DFT results

When Al3P2As in P3m1 is calculated with PBEsol, the unit-cell edge length a is 3.917 Å, the length of lattice vector c is 9.597 Å, the D_calc is 2.836 g/cc, the average nearest-neighbor distance ⟨d_NN⟩ is 2.382 Å, the minimum distance from Al to its nearest neighbors is 2.369 Å and the distance from Al to its farthest first-shell neighbor is 2.454 Å.
When YNaSSe in Cmm2 (on the lattice of YAgSSe) is calculated with HSE06, the lowest Γ-point phonon frequency excluding acoustic modes (imaginary reported as negative) is -59.05 cm^-1.